Calculated properties

Calculations on galena (PbS) (initial space group Pmmn) with GGA-PBEsol yield an E − E_rocksalt of -0.71 meV atom⁻¹.
Calculations on zinc-blende MgSe [F-43m, #216] with PET-OMAD-S (machine-learned potential) yield an E − E_rocksalt of 52.59 meV atom⁻¹.